Calculated properties

[r²SCAN+rVV10] CaAg2Te2 in P-3m1, #164: Vzz(Te) = 7.12 ×10²¹ V/m², quadrupole asymmetry parameter for tellurium = 0.00
[r²SCAN] BaInSn4 in Immm, #71: Vzz(Ba) = 2.71 ×10²¹ V/m², quadrupole asymmetry parameter for barium = 0.61, Ba quadrupolar coupling constant CQ (absolute value) = 15.5 MHz, maximum barium nuclear quadrupole resonance (NQR) frequency = 8.21 MHz, Vzz(In) = 5.20 ×10²¹ V/m², quadrupole asymmetry parameter for indium = 0.99